First-principles data

Li3RbI4 (#221) by DFT (LDA) (remark: doubtful: it includes the strain energy of another functional's geometry) -> enthalpy of mixing ΔH_mix from the Fm-3m end members RbI and LiI 163.0 meV/atom